α-Mg2P2O7 [P21/c] by r2SCAN → energy spacing of the two uppermost valence bands 0.03 eV
Fr₂Ag₂HfSe₄ [C222] by r2SCAN+rVV10 → energy spacing of the two uppermost valence bands 0.12 eV